Formula & Symmetry & Functional & Result \\
\hline
MgZnPI & P3m1, no. 156 & MACE-MPA-0+D3(BJ) (machine-learned potential) & conventional cell volume 105.7 Å³; number of formula units Z 1 \\
half-Heusler HfNiSn & F-43m & PET-OMat (a learned potential that was trained on PBE), at its own relaxed structure and not DFT's & unit cell volume 227.3 Å³; number of atoms in the cell 12; volume per atom 18.94 Å³ \\
Zn₈In₃Ga₅O₂₀ & R3m, no. 160 & r²SCAN & unit cell volume (hexagonal axes, 108 atoms) 1241 Å³ \\
TiTaCN & R3m & r²SCAN & unit cell volume (hexagonal axes) 125.3 Å³; number of atoms in the cell 12; volume per atom 10.44 Å³ \\
NaInP₂Se₃S₃ & P1, no. 1 & HSE06+D3 & volume of the unit cell 243.7 Å³; number of atoms in the cell 10; volume per atom 24.37 Å³ \\
BaFe₄S₅ & C2/m, no. 12 & r²SCAN & unit cell volume (40 atoms) 934.4 Å³ \\
LiCu₃HfS₄ & P4̄3m, no. 215 & HSE06 & unit cell volume (9 atoms) 178.6 Å³ \\
Ba2CaPbTi4O12 & I4/mmm & PBEsol & unit cell volume 487.5 Å³; number of formula units Z 2 \\
WB4 & P63/mmc & HSE06+D3 & volume of the unit cell (Z = 2) 79.70 Å³; volume per atom 7.970 Å³ \\
LaCoGa₆ & P4/mmm, no. 123 & BEEF-vdW & volume of the conventional unit cell (Z = 1) 149.5 Å³; volume per atom 18.69 Å³ \\
RhCu7 & Fm-3m & GAM & unit cell volume 411.8 Å³; number of formula units Z 4 \\
AlB6As7 & R3 & HSE06 & cell volume (hexagonal axes) 619.2 Å³; number of atoms in the cell 42 \\